| Formula | Symmetry | Theory | Result |
|---|---|---|---|
| BaCa2Sb2 | P-3m1 | PET-OMAD-S (machine-learned potential) | cell volume V 187.8 Å³; number of atoms in the cell 5 |
| S2Sc3 | R-3m | DFT-r2SCAN | cell volume V (hexagonal axes, Z = 3) 293.9 Å³ |